Calculated properties

We ran r2SCAN with HSE06 band edges on Cr on Ti's site in Sr2Ti3O8 (C2/m) (site 4h at 0 0.27 0.5) and found that its no-phonon line energy for hole trapping by the defect in charge state -1 is 2.32 eV, its relaxation energy for hole capture in charge state -1 is 1.07 eV, its average vibrational quantum for hole capture by a center of charge -1 is 65 meV, its lower bound on the Huang–Rhys factor S for hole capture in charge state -1 is 16.4, its classical activation energy for non-radiative capture of a hole by the defect with charge -1 is 0.36 eV and its free-to-bound emission peak (radiative hole capture, initial q = -1) is 1.25 eV. When F on the N site in cubic Sr2NF (Fd-3m, #227) is calculated with r2SCAN with HSE06 band edges (remark: further charges may be stable), the no-phonon line energy for hole trapping by the defect in charge state 0 is 1.64 eV, the relaxation energy for hole capture in charge state 0 is 0.47 eV, the average vibrational quantum for hole capture by a center of charge 0 is 35 meV, the lower bound on the Huang–Rhys factor S for hole capture in charge state 0 is 13.5, the classical activation energy for non-radiative capture of a hole by the defect with charge 0 is 0.73 eV and the free-to-bound emission peak (radiative hole capture, initial q = 0) is 1.17 eV. When a K-for-Ga substitution in zinc-blende GaAs (F-43m, #216) is calculated with r2SCAN with HSE06 band edges (remark: further charges may be stable), the no-phonon line energy for hole trapping by the defect in charge state -2 is 0.78 eV and the average vibrational quantum for hole capture by a center of charge -2 is 15 meV. When Al on the N site in rhombohedral Al2(CN2)3 (R-3c, #167) is calculated with r2SCAN with HSE06 band edges (remark: further charges may be stable), the no-phonon line energy for hole trapping by the defect in charge state +3 is 2.14 eV, the relaxation energy for hole capture in charge state +3 is 1.00 eV, the average vibrational quantum for hole capture by a center of charge +3 is 109 meV, the lower bound on the Huang–Rhys factor S for hole capture in charge state +3 is 9.2, the classical activation energy for non-radiative capture of a hole by the defect with charge +3 is 0.32 eV and the free-to-bound emission peak (radiative hole capture, initial q = +3) is 1.14 eV. When a vanadium-for-Mg substitution in B1 MgS is calculated with r2SCAN with HSE06 band edges, the zero-phonon line for electron capture in charge state +1 is 2.35 eV, the Franck–Condon shift for electron capture at charge +1 is 0.49 eV, the average phonon energy ⟨ħω⟩ for electron trapping at a defect of charge +1 is 42 meV, the lower-bound Huang-Rhys factor for capture of an electron by the defect with charge +1 is 11.8, the classical barrier for nonradiative electron capture in the +1 charge state is 1.75 eV and the PL peak position for radiative electron capture by the +1 charge state is 1.86 eV. We ran r2SCAN+rVV10 with HSE06 band edges on a vanadium-for-Mg substitution in cubic Mg3ZnTe4 (P-43m, #215) and found that its zero-phonon line for electron capture in charge state +1 is 1.61 eV, its Franck–Condon shift for electron capture at charge +1 is 0.30 eV, its average phonon energy ⟨ħω⟩ for electron trapping at a defect of charge +1 is 22 meV, its lower-bound Huang-Rhys factor for capture of an electron by the defect with charge +1 is 13.7, its classical barrier for nonradiative electron capture in the +1 charge state is 1.46 eV and its PL peak position for radiative electron capture by the +1 charge state is 1.31 eV. When a native Se interstitial in tetragonal Be5Te3Se2 (I-4m2, #119) is calculated with r2SCAN with HSE06 band edges, the no-phonon line energy for hole trapping by the defect in charge state -2 is 2.38 eV, the relaxation energy for hole capture in charge state -2 is 0.97 eV, the free-to-bound emission peak (radiative hole capture, initial q = -2) is 1.40 eV and the emission linewidth at 300 K for hole capture by the -2 charge state is 0.55 eV. We ran r2SCAN+rVV10 with HSE06 band edges on a Te vacancy in chalcopyrite AgGaTe2 and found that its no-phonon line energy for hole trapping by the defect in charge state -1 is 0.64 eV and its average vibrational quantum for hole capture by a center of charge -1 is 16 meV. We ran r2SCAN with HSE06 band edges on an As interstitial in hexagonal La2O3 (P-3m1, #164) (remark: further charges may be stable) and found that its no-phonon line energy for hole trapping by the defect in charge state -3 is 3.20 eV and its emission linewidth at 300 K for hole capture by the -3 charge state is 0.61 eV. When Ge on the Mg site in orthorhombic MgGeN2 (Pna2_1, #33) is calculated with r2SCAN with HSE06 band edges (remark: further charges may be stable), the no-phonon line energy for hole trapping by the defect in charge state 0 is 3.06 eV, the relaxation energy for hole capture in charge state 0 is 1.10 eV, the average vibrational quantum for hole capture by a center of charge 0 is 48 meV, the lower bound on the Huang–Rhys factor S for hole capture in charge state 0 is 22.8, the classical activation energy for non-radiative capture of a hole by the defect with charge 0 is 0.88 eV and the free-to-bound emission peak (radiative hole capture, initial q = 0) is 1.96 eV. When a C-for-N substitution in rhombohedral ThNF (R-3m, #166) is calculated with r2SCAN with HSE06 band edges, the zero-phonon line for electron capture in charge state 0 is 2.41 eV, the Franck–Condon shift for electron capture at charge 0 is 0.56 eV, the average phonon energy ⟨ħω⟩ for electron trapping at a defect of charge 0 is 53 meV and the PL peak position for radiative electron capture by the 0 charge state is 1.85 eV. When F on Se's site in YScO2Se (P21/m) is calculated with r2SCAN with HSE06 band edges, the no-phonon line energy for hole trapping by the defect in charge state 0 is 2.58 eV.